PET-OMat-S (machine-learned potential) gives MgHfO<sub>3</sub> in R3c, rhombohedral a unit cell volume (hexagonal axes, Z = 6) of 348.1 Å³. PET-OMAD-S (machine-learned potential) predicts that ZrAg<sub>2</sub>Zn in Fm-3m, cubic has a unit-cell volume (Z = 4) of 274.7 Å³ and a volume per atom of 17.17 Å³.